DFT results

When monoclinic SrAl(HAsO₄)(AsO₄)·2H₂O [P2₁, monoclinic] is calculated with r²SCAN+rVV10, the magnetic moment is 0.0 μB/atom.
We ran r²SCAN+U on Na2NiV2O4F6·2H2O [P21/c] and found that its magnetic moment is 0.1 μB/atom.
We ran r²SCAN+U on rhombohedral SrNpBr₆ [R3̄, rhombohedral] and found that its magnetic moment is 0.4 μB/atom.
We ran r²SCAN+rVV10 on NpS3 [P21/m] and found that its magnetic moment is 0.8 μB/atom.
We ran DFT-r2SCAN on tetragonal IrAg [P4/nmm, tetragonal] and found that its magnetic moment is 0.0 μB/atom.
When tetragonal V₅CrFe₂ [I4/mmm, tetragonal] is calculated with DFT-r2SCAN, the magnetic moment is 0.2 μB/atom.
We ran r²SCAN+rVV10 on rhombohedral Ag₃PdCl₈ [R3̄m, rhombohedral] and found that its magnetic moment is 0.1 μB/atom.
When NaGd3Ti2Sb2O14 [C2/m] is calculated with DFT-r2SCAN, the magnetic moment is 0.3 μB/atom.
We ran DFT-r2SCAN on trigonal GaTi₃N₄ [P3m1, trigonal] and found that its magnetic moment is 0.0 μB/atom.
We ran r²SCAN+SOC on monoclinic Na₂LiFe₃O₆ [C2/m, monoclinic] and found that its magnetic moment is 1.2 μB/atom.
When spinel CdSc₂Se₄ is calculated with DFT-HSE06, the magnetic moment is 0.0 μB/atom.
We ran DFT-PBEsol on rhombohedral Ti₃Al₂ [R3̄m, rhombohedral] and found that its magnetic moment is 0.2 μB/atom.
We ran DFT-r2SCAN on tetragonal Mn₃Pd₁₂Sn [P4/mmm, tetragonal] and found that its magnetic moment is 0.9 μB/atom.
We ran r²SCAN+U+rVV10 on tetragonal Ca₅Mg₄V₆O₂₄ [I4₁22, tetragonal] and found that its magnetic moment is 0.0 μB/atom.
When monoclinic CdZn(NH₂)F₃ [P2₁, monoclinic] is calculated with DFT-HSE06, the magnetic moment is 0.0 μB/atom.
When tetragonal Mo₂O₅ [I4̄, tetragonal] is calculated with DFT-HSE06, the magnetic moment is 0.1 μB/atom.